DFT results

compound & space group & system & functional & remark & result \\
\hline
(11$\bar{2}$0)-oriented hexagonal Ca$_{2}$Mg$_{6}$Y surface & P6/mmm, hexagonal & 13.6 Å film & DFT-LDA & doubtful & density of states N(E) averaged over approximately E$_{F}$ ± 0.2 eV 1.045 states/eV per atom \\
tetragonal NdRuGe & P4/nmm, tetragonal & - & r²SCAN & - & Re(ε) at 633 nm 7.7; Im(ε) at 633 nm 16 \\
monoclinic HfSe$_{3}$(001)/tetragonal SnO$_{2}$(100) & - & - & r2SCAN+rVV10 with HSE06 band edges & - & ΔE$_{v}$ (HfSe$_{3}$ relative to SnO$_{2}$) 3.11 eV; ΔE$_{c}$ (HfSe$_{3}$ relative to SnO$_{2}$) 1.08 eV \\
monoclinic TeO$_{2}$ & C2/c, monoclinic & - & r2SCAN+rVV10 & - & phonon contribution to the Helmholtz free energy (T = 50 K) 64 meV/atom; phonon contribution to the Helmholtz free energy (T = 100 K) 62 meV/atom; phonon contribution to the Helmholtz free energy (T = 200 K) 50 meV/atom; phonon contribution to the Helmholtz free energy (T = 298 K) 30 meV/atom; phonon contribution to the Helmholtz free energy (T = 600 K) -66 meV/atom; phonon contribution to the Helmholtz free energy (T = 1000 K) -248 meV/atom \\
monoclinic PdTi$_{6}$S$_{12}$ & C2/m, monoclinic & - & HSE & - & calculated E$_{gap}$ 0.00 eV \\
orthorhombic Zn$_{3}$MnS$_{4}$ & Pmn2$_{1}$, orthorhombic & - & r²SCAN & - & electron effective mass along [001] 0.37 m0; electron effective mass along a 0.38 m0; effective mass of electrons along the crystallographic b axis 0.48 m0 \\
monoclinic Na$_{2}$MnTiSe$_{4}$ & P2/m, monoclinic & - & r²SCAN & - & calculated band gap E$_{g}$ of the nonmetallic spin channel 0.89 eV \\
YCo5Si3 & P63/m & - & r²SCAN & - & closest Co–Si contact distance 2.22 Å; closest Y–Si contact distance 2.89 Å \\